tetragonal SnAs₂S₂Te₂ (I4̄m2, no. 119) was studied in AM05, where its unit cell volume equals 348.3 Å³ and its number of formula units Z equals 2.
Within r²SCAN+rVV10, C12H8ClNO5S (P-1) is found to have a unit cell volume (Z = 2) of 621.6 Å³.
triclinic InAu₅Pd₄ (P1̄, no. 2) was studied in r2SCAN, where its unit cell volume equals 166.4 Å³ and its number of atoms in the cell equals 10.
Within revPBE+D3(BJ), monoclinic Ga₂InAlSb₂As₂ (Pm, no. 6) is found to have a unit cell volume of 214.0 Å³ and a number of formula units Z of 1.
Within r2SCAN, tetragonal Pd₂CsAs₂ (I4/mmm, no. 139) is found to have a unit cell volume of 260.6 Å³ and a number of atoms in the cell of 10.
Within PBEsol, tetragonal Ga₂S₂Te (I4₁md, no. 109) is found to have a unit cell volume of 509.1 Å³ and a number of atoms in the cell of 20.
Ir2PtCuAl4 (Pm) was studied in PBE, where its unit cell volume equals 115.1 Å³, its number of formula units Z equals 1 and its volume per atom equals 14.39 Å³.
tetragonal FeTi₄ (I4/m, no. 87) was studied in EAM (force field), where its unit cell volume (10 atoms) equals 161.6 Å³.
monoclinic PdFe₂KCl₈ (C2/m, no. 12) was studied in r²SCAN+U+rVV10, where its unit cell volume (Z = 2) equals 629.8 Å³.
Within r2SCAN, orthorhombic AlAgSe₂ (Amm2, no. 38) is found to have a unit cell volume of 800.2 Å³ and a number of atoms in the cell of 32.
Within PET-OMat-S (machine-learned potential), Hg4SSeTe2 (C2/m) is found to have a unit cell volume of 418.4 Å³, a number of atoms in the cell of 16 and a volume per atom of 26.15 Å³.
Within PET-OMAD-S (machine-learned potential), hcp Ag (P6₃/mmc, no. 194) is found to have a unit cell volume of 33.28 Å³ and a number of atoms in the cell of 2.
Ba5SeS3Te (Cm) was studied in PBEsol, where its unit cell volume equals 688.4 Å³, its number of formula units Z equals 2 and its volume per atom equals 34.42 Å³.
Within HSE06, Mg2PbHg3Se3Te3 (Cm) is found to have a unit cell volume of 781.4 Å³ and a number of atoms in the cell of 24.
triclinic Bi₂ZnMg₂CaN₆ (P1, no. 1) was studied in vdW-DF3-opt1, where its unit cell volume equals 181.6 Å³, its number of atoms in the cell equals 12 and its volume per atom equals 15.14 Å³.
Within PBEsol, orthorhombic RhZr₃N (Cmcm, no. 63) is found to have a unit cell volume of 327.7 Å³ and a number of formula units Z of 4.
Within r²SCAN+rVV10, monoclinic C₁₆H₁₄BN₆Tl (P2₁, no. 4) is found to have a unit cell volume (Z = 2) of 785.8 Å³ and a volume per atom of 10.34 Å³.
KMg2Cd2Sb3 (R-3m) was studied in LDA, where its unit cell volume (hexagonal axes) equals 692.6 Å³ and its number of atoms in the cell equals 24.
Within r2SCAN, monoclinic ScOF (P2₁/c, no. 14) is found to have a unit cell volume (12 atoms) of 137.2 Å³.
1T-TiS₂ (P3̄m1, no. 164) was studied in SCAN+rVV10, where its unit cell volume (3 atoms) equals 57.60 Å³.
Within PBEsol, Hf2VIrO8 (Cmm2) is found to have a unit cell volume of 269.8 Å³ and a number of atoms in the cell of 24.
Within r²SCAN+D3(BJ), monoclinic ZrCu₂O₃ (P2₁/m, no. 11) is found to have a unit cell volume of 148.3 Å³, a number of atoms in the cell of 12 and a volume per atom of 12.36 Å³.
Within PET-OMAD-S (machine-learned potential), tetragonal AuIn₃P₄ (I4̄2m, no. 121) is found to have a unit cell volume of 386.9 Å³, a number of atoms in the cell of 16 and a volume per atom of 24.18 Å³.
Within r2SCAN, orthorhombic PtPd₂Ge (Pnma, no. 62) is found to have a unit cell volume (Z = 4) of 242.7 Å³ and a volume per atom of 15.17 Å³.